Calculated properties

* Mg5Pt6Cu in Immm: DFT (r2SCAN) Pt 5d projected DOS at the Fermi level (states/eV per Pt atom) 0.21, Cu 3d projected DOS at the Fermi level (states/eV per Cu atom) 0.17
* Nb10Pb7 in P-31m: TM calculated band gap 0.00 eV
* cubic yttrium oxide, V_Y–V_O complex: hybrid DFT (HSE06) (remark: the host may rearrange around v_O–v_Y(+2)) pair binding energy for (V_O-V_Y) (q = +2) formed from V_O (q = +2) + V_Y (q = 0) (positive = bound) 1.56 eV
* SrV2F6 in P-31m: r²SCAN+U average spin moment per V atom including induced moments 3 μ_B
* BiPSe3 in R3c: DFT (r2SCAN) net magnetization 0.00 Bohr magnetons per atom
* Zr3CoN in Cmcm: DFT (r2SCAN) volume per atom 16.2 Å³ per atom
* BaYMn2O6 in P4/mmm: DFT (PBEsol) E_f -2.52 eV atom⁻¹
* ordered GeSb2S0.5Te3.5 in Pm: hybrid DFT (HSE06) calculated largest energy gap near the Fermi level 0.510 eV, calculated energy gap between occupied and unoccupied states 0.510 eV
* Rb3CuMn2Br9 in P-3m1: r²SCAN+U+rVV10 saturation magnetisation μ_0M_s 0.24 T, P(E_F) 100 %
* BaCeS3 in Pnma: r²SCAN+rVV10 shifted to the HSE06 gap calculated energy difference ΔE (absorption onset minus band gap) 0.09 eV, direct-transition absorption onset at α = 10 × 10⁴ cm⁻¹ 2.31 eV, optical absorption coefficient for vertical transitions at a wavelength of 589 nm 0.00 per μm, η_max of an ideal 0.5 μm thick solar cell (direct transitions only) 16.9 %
* NaMnVO4 in Cmcm: r²SCAN+U energy above hull (E_hull) 0.0 meV atom⁻¹, density 3.67 g/cm3
* C16 Zr2Ni in I4/mcm: DFT (r2SCAN) average on-site IFC (Zr) 105 N/m, average on-site IFC (Ni) 95 N/m
* BaY2ZnTe5 in I4/mcm: DFT (r2SCAN) calculated band gap 0.26 eV
* Y2AuIn8 in P4/mmm: DFT (r2SCAN) (remark: metallic, and in good metals electrons carry most of the heat) ratio of bulk to shear moduli (K/G) 2.96, longitudinal elastic wave velocity (v_l) 3.37 km/s, shear sound velocity 1.63 km/s, mean sound velocity v_m 1.83 km/s, Debye temperature T_D 187 K, minimum lattice thermal conductivity 0.44 W m⁻¹ K⁻¹
* InSb3S6 in P2_1/m: r²SCAN + SOC (remark: The undoped crystal's own electrons and holes change the coefficient by 10 μV/K or more up to 10¹⁸ per cm³ at 900 K, and the second set's often at heavier doping and lower temperature too. Those values hang on the gap, and on giving electrons and holes the same relaxation time. r2SCAN usually makes a gap too narrow. HSE06 gives these bands a gap of 1.73 eV) intrinsic σ/τ at 900 K 0.0039 ×10¹⁸ per Ω m s
* BaAgSb in P-6m2: r²SCAN+rVV10 and r²SCAN max. longitudinal piezo coefficient e 0.01 C m⁻², highest longitudinal piezoelectric charge constant d 0.1 pC/N, max. shear d coefficient 0.2 pC/N, hydrostatic piezoelectric strain coefficient (magnitude) 0.0 pC/N, largest longitudinal open-circuit electric field per unit uniaxial stress 0.7 mV m/N, largest electromechanical coupling k_t² 0.0 %
* NiTa2O6 (nickel tantalate) in P4_2/mnm: r²SCAN+U m* of holes parallel to the (001) plane 2.0 mₑ, hole effective mass along the c axis 2.6 mₑ
* Ti2NbAl3 in P-3m1: DFT (PBEsol) volume per atom 16.1 Å³ per atom
* RbMgSbBr6 in P312: AM05 (remark: doubtful) effective mass of electrons 1.03 mₑ
* ZrRhIrIn in F-43m: DFT (r2SCAN) volume per atom 17.1 Å³ per atom
* YOF (yttrium oxyfluoride) in Pnma, Y_i defect, in the growth that favours it most: r²SCAN with HSE06 band edges energy of formation for net charge +3 with the electron chemical potential at the VBM -8.20 eV, energy of formation for net charge +2 with the electron chemical potential at the VBM -4.16 eV, energy of formation for net charge +1 with the electron chemical potential at the VBM 0.29 eV, energy of formation for net charge 0 with the electron chemical potential at the VBM 5.81 eV, energy of formation for net charge -1 with the electron chemical potential at the VBM 11.74 eV
* Ba2TiSe4 in Pnma: r²SCAN+rVV10 m_h* along b 0.42 mₑ, hole eff. mass (a direction) 1.9 mₑ, hole effective mass along the c axis 2.2 mₑ
* Nb3CuN in Pm-3m, on the lattice of Nb3AuN: PBEsol+DMFT largest long-lived d-shell local moment in the paramagnetic state 0.142 μ_B, largest equal-time local magnetic moment of any d shell 1.727 μ_B, mass enhancement factor 1.139
* CuInTiS4 in Imma: r²SCAN + SOC (remark: The undoped crystal's own electrons and holes change the coefficient by 10 μV/K or more up to 10¹⁹ per cm³ at 300 K, up to 10²⁰ at 600 K and up to 10²¹ at 900 K, and the second set's often at heavier doping and lower temperature too. Those values hang on the gap, and on giving electrons and holes the same relaxation time. r2SCAN can close a real gap. HSE06 gives these bands a gap of 0.58 eV) σ_c/τ (undoped, 300 K) 0.29 ×10¹⁸ per Ω m s, σ_c/τ (undoped, 600 K) 1.1 ×10¹⁸ per Ω m s, σ_c/τ (undoped, 900 K) 2.6 ×10¹⁸ per Ω m s
* wurtzite aluminum nitride, Mg_Al–C_N complex: PBE0 (remark: C_N–Mg_Al(+4) can rearrange into a lower defect; C_N–Mg_Al(+4) may not be converged) charge-state transition level (4+/0) referenced to the VBM 1.24 eV
* HfCuSiAs in P4/nmm, (103) face: DFT (r2SCAN) electron work function 4.33 eV
* MoAl3Cu2 in P4/mmm: DFT (PBEsol) (remark: doubtful) density of states within about 0.2 eV of the Fermi energy 0.569 states/eV per atom
* NiPt(BO3)2 in R-3: r²SCAN+U 3d-projected electron count per Ni site in the occupied bands 8.2, occupied Ni 3d band centre relative to the VBM -2.77 eV, 5d-projected electron count per Pt site in the occupied bands 7.7, occupied Pt 5d band centre relative to the VBM -3.52 eV, 2p-projected electron count per B site in the occupied bands 1.0, occupied B 2p band centre relative to the VBM -5.58 eV
* InAl3P2Sb2 in R3m: PBEsol+D3(BJ)+SOC lowest zone-center optical phonon frequency (negative if imaginary) 37.26 cm⁻¹
* PbGe3 in I-42d: hybrid DFT (HSE06) volume per atom 26.9 Å³ per atom
* ordered Mg0.25Zn0.75Se0.25Te0.75 in Cm: hybrid DFT (HSE06) smallest interatomic separation 2.508 Å
* Na2Zn(OH)4 (sodium tetrahydroxozincate) in P2_1/c: DFT (r2SCAN) root mean square displacement (RMSD) of O along the crystallographic a axis at 298 K 0.126 Å, rms vibrational amplitude of O in the b direction at 298 K 0.127 Å, O c-axis RMS displacement at 298 K 0.128 Å, root mean square displacement (RMSD) of H along the crystallographic a axis at 298 K 0.196 Å, rms vibrational amplitude of H in the b direction at 298 K 0.168 Å, H c-axis RMS displacement at 298 K 0.182 Å